DFT results

Formula	Space group	System	Functional	Remark	Result
WSr3N4	Pmn21, orthorhombic	substitutional Ce impurity at the Sr site, 4b (0.24, 0.33, 0.5)	r2SCAN with HSE06 band edges	further charges may be stable	emission width at 300 K (electron capture at charge +2) 0.48 eV
SnCdCu2Se2S2	Fmm2, orthorhombic	substitutional Sb impurity at the Sn site, optimal growth conditions for forming the defect	r2SCAN with HSE06 band edges	-	formation energy with Fermi level at valence band top (charge +1) 0.26 eV; formation energy with Fermi level at valence band top (charge 0) 0.91 eV; formation energy with Fermi level at valence band top (charge -1) 1.92 eV